DFT results

amorphous SiO$_2$, point defect P$_{\mathrm{O}}$, mean value for the sites sampled
functional: HSE06 hybrid DFT
remark: this method missed its lab check; a learned potential made the glass; HSE06 spreads holes too much in silica
ε$_{vert}$(+1→0) − E$_{VBM}$: 5.47 eV
E$_{CBM}$ − ε$_{vert}$(+1→0): 2.03 eV
ε$_{vert}$(0→+1) − E$_{VBM}$: 0.93 eV
E$_{CBM}$ − ε$_{vert}$(0→+1): 6.56 eV
ε$_{vert}$(0→-1) − E$_{VBM}$: 5.95 eV
E$_{CBM}$ − ε$_{vert}$(0→-1): 1.54 eV